Calculated properties

| Crystal | Symmetry | Theory | Result |
|---|---|---|---|
| GaSrZn | Imm2, orthorhombic | r2SCAN meta-GGA | ε_1 at 633 nm 0.79; ε_2 at 633 nm 27 |
| AgCeSb2 | P4/nmm, tetragonal | r2SCAN+rVV10 | ε_2 at 633 nm 18 |